Compound  Symmetry  Case  Theory  Remark  Result
RhCo  P-3m1  (10-10) surface, 4.5 Å film  PBEsol+DMFT  -  maximum dynamically screened moment of a d shell in the paramagnetic state 1.415 μ_B; largest unscreened (instantaneous) d-shell local moment 1.829 μ_B; ratio of the quasiparticle effective mass to the band mass 2.623
Mn2CoFe3  #65  -  SOGGA  -  average volume per atom 10.0 Å³ per atom
Mo6Co7  R-3m  +0.8% uniaxial strain along [0001]  SevenNet-0 (machine-learned potential)  -  energy relative to the unstrained structure 0.498 meV atom⁻¹; axial stress under uniaxial loading (tensile positive) 1.544 GPa
SrPt2Zn2  #139  -  r²SCAN  -  first-neighbor distance r(Pt–Zn) 2.53 Å; first-neighbor distance r(Sr–Zn) 3.21 Å
emplectite (BiCuS2)  -  antisite Bi on the Cu sublattice, growth conditions most conducive to defect formation  r2SCAN+rVV10 with HSE06 band edges  further charges may be stable  formation energy in the +2 charge state with the Fermi level at the valence band maximum 0.29 eV; formation energy in the +1 charge state with the Fermi level at the valence band maximum 1.22 eV; formation energy in the 0 charge state with the Fermi level at the valence band maximum 2.22 eV
Ca2BiPtO6  #14  -  HSE  -  maximum absolute site-projected moment within O spheres 0.13 μ_B; maximum absolute site-projected moment within Pt spheres 0.10 μ_B
C10H18O2  #4  -  r2SCAN+rVV10  -  Bader partial charge averaged over C sites 0.15 e; Bader partial charge averaged over H sites 0.05 e; Bader partial charge averaged over O sites -1.19 e
(001)-oriented LaMnNiGe2 surface  #119  terminated by half a plane of La over Ge  r²SCAN  -  work function 2.12 eV
MnAu4  #12  -  GGA-PBEsol  not the ground state  E_f -0.04 eV per atom
Na2PbSe2O8  #166  -  mBJ  -  harmonic mean of the directional hole effective masses 2.683 m₀
V2O3  Pbca  -  r2SCAN+U shifted to the HSE06 gap  -  calculated absorption threshold measured from the band-gap energy 0.04 eV; threshold energy for direct absorption of 10 per micrometer 2.43 eV; 589 nm absorption coefficient due to k-conserving transitions 0.00 per μm; maximum theoretical PV efficiency for a 0.5-micrometer-thick absorber (direct absorption only) 18.2 %
CuMgGeO4  #74  -  r2SCAN+U  -  mean Cu Bader volume 9.1 Å³; mean Mg Bader volume 5.3 Å³; mean Ge Bader volume 6.1 Å³; mean O Bader volume 13.1 Å³
Na2Am(CO3)(PO4)  P21/m  -  r2SCAN shifted to the HSE06 gap  -  threshold energy for direct absorption of 1 per micrometer 3.24 eV; calculated absorption threshold measured from the band-gap energy 0.12 eV; threshold energy for direct absorption of 10 per micrometer 3.50 eV; 589 nm absorption coefficient due to k-conserving transitions 0.00 per μm; maximum theoretical PV efficiency for a 0.5-micrometer-thick absorber (direct absorption only) 1.8 %
TlIn2NpI6  #146  -  r2SCAN+rVV10  -  size of the spin moment per neptunium atom with spin-orbit interaction included 3.71 μ_B; net spin moment with SOC 3.88 μB per formula unit
KZnP  #194  -  r²SCAN  -  root-mean-square displacement of K along one axis at 298 K 0.130 Å; root-mean-square displacement of Zn along one axis at 298 K 0.098 Å; root-mean-square displacement of P along one axis at 298 K 0.105 Å
LiTlHg2S4  I-42m  -  r2SCAN+rVV10  -  E_f -0.48 eV per atom